DFT (r2SCAN) predicts that the (20-1) surface of Sc5Se6 [C2/m] has a surface energy of 0.54 J/m2.

DFT (PBEsol) predicts that the Co₃InSn₂ (30-31) surface [P6/mmm] has a surface energy of 1.54 J/m2.

DFT (r2SCAN) predicts that the Y₅Sc₄In₄ (101) surface [I4/m] (d_slab = 13.2 Å) has a surface energy of 1.28 J/m2.

DFT (r2SCAN) gives the AsPO₅ (010) surface [P2₁2₁2₁] a surface energy of 0.76 J/m2.